DFT-r2SCAN predicts that SrAg(SeO3)2 (C2/c, no. 15) has an elastic constant C44 of 37.1 GPa, an elastic constant C55 of 15.1 GPa, an elastic constant C66 of 11.7 GPa, an elastic constant C15 of 1.5 GPa, an elastic constant C25 of 9.4 GPa and an elastic constant C35 of 9.0 GPa.